Calculated properties

TlBa2NbO6 (Fm-3m); G0W0 with the Wannier-Mott model (from r2SCAN) (remark: estimated for the indirect exciton, with the direct one at 4.01 eV, and with the binding by the Wannier-Mott model); calculated optical gap E_opt from G_0W_0 plus the Bethe-Salpeter equation: 3.86 eV
BPO4 (P2/c, No. 13); G0W0 with the Bethe-Salpeter equation (from r2SCAN); calculated optical gap E_opt from G_0W_0 plus the Bethe-Salpeter equation: 10.11 eV; lowest direct excitonic transition energy from G₀W₀ and the Bethe–Salpeter equation: 10.19 eV; calculated excitonic binding energy entering the optical bandgap: 0.91 eV